Compound, Symmetry, Theory, Result
HfNbS4 (hafnium niobium sulfide), No. 164, r2SCAN+rVV10, unit cell volume 251.0 Å³; number of formula units Z 2
BiUS4 (bismuth uranium sulfide), No. 10, r2SCAN+rVV10, unit cell volume 161.6 Å³; number of formula units Z 1
In2BiS (indium bismuth sulfide), No. 70, DFT (r2SCAN), volume of the unit cell 853.0 Å³; number of atoms in the cell 32
La-Zn-Sn compound LaZnSn, No. 187, DFT (r2SCAN), unit cell volume 237.3 Å³; number of formula units Z 3; volume per atom 26.37 Å³